{"formula": "Mg3TeS2", "sg": "Cmc21, #36", "xc": "hybrid DFT (HSE06)", "calculated smallest direct band-gap energy Eg,dir [eV]": 3.76, "calculated electronic band gap Eg with SOC included [eV]": 3.63}